DFT results

1. Ca₂Ir₂ZnIn₃ (space group Cm, no. 8): DFT (r2SCAN) (remark: metallic, and in good metals electrons carry most of the heat) bulk over shear modulus 2.34, longitudinal sound speed 3.59 km/s, transverse sound speed 1.87 km/s, mean sound speed 2.09 km/s, Debye temperature 224 K, minimum lattice thermal conductivity 0.53 W/(m K)
2. Na3TaF8 (space group C2/c): DFT (r2SCAN) bulk over shear modulus 2.04, longitudinal sound speed 4.24 km/s, transverse sound speed 2.31 km/s, mean sound speed 2.58 km/s, Debye temperature 333 K, minimum lattice thermal conductivity 0.93 W/(m K)
3. LiMgPdSn-type VFeCoSi: DFT (r2SCAN) (remark: metallic, and in good metals electrons carry most of the heat) bulk over shear modulus 2.13, longitudinal sound speed 7.35 km/s, transverse sound speed 3.95 km/s, mean sound speed 4.41 km/s, Debye temperature 589 K, minimum lattice thermal conductivity 1.7 W/(m K)
4. La₅Te₆ (space group C2/m, no. 12): r2SCAN+rVV10 (remark: metallic, and in good metals electrons carry most of the heat) bulk over shear modulus 1.86, longitudinal sound speed 3.57 km/s, transverse sound speed 2.00 km/s, mean sound speed 2.22 km/s, Debye temperature 200 K, minimum lattice thermal conductivity 0.38 W/(m K)